Calculated properties

crystal  symmetry  functional  result
hexagonal KLiTe2  P6_3/mmc  r2SCAN  unit cell volume 281.4 Å³; number of atoms in the cell 8
cubic GaLi3  Fm-3m  r2SCAN  unit cell volume 255.2 Å³; number of formula units Z 4; volume per atom 15.95 Å³
trigonal Co2P2Ti  P-3m1  vdW-DF3-opt2  unit cell volume (5 atoms) 64.11 Å³
Ta3Au2C2  P-3m1  r2SCAN  unit cell volume (7 atoms) 99.05 Å³